According to r2SCAN+rVV10, C8H18N12 (P-1, #2) has a convex hull distance ΔE_hull of 212 meV per atom, an E_coh of 4.28 eV atom⁻¹ and a density ρ of 1.47 g/cm3.

At the DFT-r2SCAN level, Ba8PtAu2 intermetallic (C2/m, #12) shows a calculated VBM–CBM gap of 0.0 eV.

At the r2SCAN+rVV10 level, the neutral In vacancy in CuIn5Se4S4 (F-43m, #216) shows a change in net magnetic moment per vacancy of 2.92 μ_B.

At the DFT-r2SCAN level, FrSc(CO3)2 (C2/c, #15) shows an effective mass of electrons along the crystallographic b axis of 0.85 m0, an electron effective mass at 11° from the a axis of 0.91 m0 and an electron mass 11° off the ab-plane normal of 2.1 m0.

According to PBE0, cesium triborate (P2_12_12_1, #19) has an enthalpy of formation of -2.5 eV atom⁻¹.

According to DFT-r2SCAN, CaSc2S4 (calcium scandium sulfide) (Pnma, #62) has an ε(0) of 19.

According to DFT-HSE06, a neutral Ni vacancy (next to 8 Ni and 4 Sb) in Ni6InSb (P4/mmm) (32-atom cell) (remark: doubtful: the average over energy may be far from the value at the Fermi level itself, and can even change the other way) has an electronic DOS in a window of about ±0.4 eV centered on the Fermi energy of 0.469 states/eV per atom.

According to DFT-r2SCAN, ScCrAl5 (P4/mmm) has an average net Bader charge per Sc atom of 1.35 e, an average net Bader charge per Cr atom of -1.13 e and an average net Bader charge per Al atom of -0.04 e.

According to Boltzmann transport at a constant relaxation time (r2SCAN's bands fitted to HSE06's, with spin-orbit coupling), SbS (P-3m1, #164) has a peak thermoelectric power factor (PF) for electrons at 300 K with a constant relaxation time of 10 fs of 6.1 μW/(cm K²), a best-axis power factor S²σ at optimal electron doping at 300 K for a relaxation time of 10 fs of 9.3 μW/(cm K²), a Seebeck coefficient S at 300 K and zero doping of -93 μV K⁻¹, an n-type conductivity mass at 300 K and a doping level of 10²⁰ cm⁻³ of 0.27 m0, a S (n-type, 10²⁰ cm⁻³, 300 K, constant τ) of -36 μV K⁻¹ and a p-type conductivity mass at 300 K and a doping level of 10²⁰ cm⁻³ of 0.78 m0.

According to DFT-HSE06, FeRh2S4 (P-1) has a calculated VBM–CBM gap of 0.0 eV.

According to DFT-r2SCAN, Sc3P2 (scandium phosphide) (Pnma, #62) has a highest phonon energy ħω_max of 44 meV.

According to DFT-r2SCAN, amorphous Sn52Zn35W13 oxide (remark: a learned potential made the glass) has a zero-frequency dielectric constant of 15.813.

According to HSE06 + SOC, electrons in the conduction band of Ba3Te2O9 (P6_3/mmc, #194) has a 300 K Seebeck coefficient when doped to 1e+18 carriers per cubic centimeter of -390 μV K⁻¹, a 300 K Seebeck coefficient when doped to 1e+19 carriers per cubic centimeter of -198 μV K⁻¹ and a 300 K Seebeck coefficient when doped to 1e+20 carriers per cubic centimeter of -66 μV K⁻¹.

At the r2SCAN+rVV10 with HSE06 band edges level, an O-for-Se substitution in Ba3P2Se8 (P2_1/c, #14) (4e (0.12, 0.55, 0.15), under optimal growth conditions for forming this defect) shows an energy of formation for net charge 0 with the electron chemical potential at the VBM of 0.39 eV.

According to DFT-HSE06, half-Heusler ZrPdPb has an enthalpy of formation of -0.7 eV atom⁻¹.

According to r2SCAN+rVV10, Cr10MnCu (C2/m) (remark: doubtful) has an electronic DOS in a window of about ±0.4 eV centered on the Fermi energy of 0.446 states/eV per atom, a spin polarization near the Fermi level of 19.76 % and a maximum spin magnetic moment on a single atom of 4.040 μ_B.

At the r2SCAN+U level, BaCoP2O7 (P-1, #2) shows a rate of change of the top mode's frequency with pressure of 2.8 cm-1/GPa, a Grüneisen parameter of the highest-frequency mode of 0.12, a smallest Gruneisen parameter of phonon modes at 50 cm-1 and above of -0.6 and a volumetric elastic modulus of 54 GPa.

According to r2SCAN+rVV10, C2H13NO12Se2U (P-1) has a hole mass 7° off the a-axis of 36 m0.

At the DFT-r2SCAN level, glassy Fe-Nb-B (18 at.% Nb and 13 at.% B, balance Fe) (remark: a learned potential made the glass; this method failed its lab check) shows a κ_ph at 300 K of 0.81 W/(m·K).

According to DFT-r2SCAN, Ta2Ru5P (tantalum ruthenium phosphide) (Pbam, #55) has a lightness (L*) of 78, an a* of 1, a CIE b* of -3 and a chroma in the CIE L*a*b* colour space of 3.

At the r2SCAN+rVV10 shifted to the HSE06 gap level, Na3(NO3)(SO4)·H2O (P21/m) shows a real part of the refractive index for E ∥ b at 589 nm of 1.43, a principal index of refraction at λ = 589 nm with vibration direction 28° from c of 1.55 and a real part of the refractive index at 589 nm with the electric field 15° off the a axis of 1.55. As measured, Na3(NO3)(SO4)·H2O (P21/m) has a refractive index of 1.481 (darapskite, at 589 nm, single listed index).

At the r2SCAN+rVV10 level, Ac2PbAt2 (R-3m, #166) shows a 6p-projected electron count per Pb site in the occupied bands of 3.2, a normalized first moment of the occupied Pb 6p projected density of states about the VBM of -0.72 eV, a 6p-projected electron count per At site in the occupied bands of 5.2 and a normalized first moment of the occupied At 6p projected density of states about the VBM of -3.21 eV.

At the DFT-HSE06 level, nickel dioxide (I4_1/amd, #141) (remark: doubtful: it includes the strain energy of another functional's geometry) shows a total energy with respect to the P-3m1 structure of 305.2 meV per atom.

At the DFT-r2SCAN level, Sc4AsP2S (P2/m, #10) shows an EFG V_zz (As) of 0.30 ×10²¹ V/m², a η of the EFG at As of 0.67, a magnitude of the As quadrupole coupling constant of 2.28 MHz, a maximum arsenic nuclear quadrupole resonance (NQR) frequency of 1.22 MHz, an EFG V_zz (S) of -0.58 ×10²¹ V/m² and a η of the EFG at S of 0.36.

According to DFT-r2SCAN, ordered Sr0.5Ca1.5Ge (Pmc2_1, #26) has an effective mass of holes in the c direction of 0.25 m0, an effective hole mass parallel to a of 2.0 m0 and a hole effective mass along [010] of 3.5 m0.

According to DFT-r2SCAN, RhUS3 (rhodium uranium sulfide) (Pnma, #62) has an imaginary dielectric function ε_2 (interband only) at 3 eV of 9.6 and an imaginary dielectric function ε_2 (interband only) at 5 eV of 7.7.

At the DFT-r2SCAN level, SrMgPt2Ga (I-4m2) shows an imaginary dielectric function ε_2 (interband only) at 3 eV of 9.4 and an imaginary dielectric function ε_2 (interband only) at 5 eV of 3.9.

At the DFT-HSE06 level, ordered Ba1.5Sr0.5GeTe4 (Pm, #6) shows a calculated E_g (direct) of 1.337 eV.

At the r2SCAN+U level, ZnMnCr2F8 (zinc manganese chromium fluoride) (C2/m, #12) shows an electron density-of-states effective mass of 0.46 m0, an effective density of states in the conduction band at 300 K of 7.9e+18 cm⁻³, a separation between the lowest conduction band and the next one of the same spin of 0.40 eV, an energy of the opposite-spin conduction band minimum above the CBM of 0.02 eV, an effective mass (holes) of 46 m0 and a valence-band density-of-states effective mass of 26 m0.

At the DFT-HSE06 level, a native Si interstitial in silicon carbide (P3m1, #156) (remark: further charges may be stable) shows a (+2/+4) CTL above the VBM of 0.99 eV, a (+2/+4) CTL below the CBM of 1.64 eV, a (0/+2) CTL above the VBM of 2.39 eV and a (0/+2) CTL below the CBM of 0.25 eV.

At the DFT-r2SCAN level, YVFe4 intermetallic (F-43m, #216) shows a d_NN(Fe–Fe) of 2.49 Å, a minimum V–Fe interatomic distance of 2.94 Å and a minimum Y–Fe interatomic distance of 2.94 Å.

At the DFT-PBEsol level, InBNP (R3m, #160) shows a minimum optical phonon frequency ω_min at the Γ point (imaginary modes negative) of 139.9 cm^-1.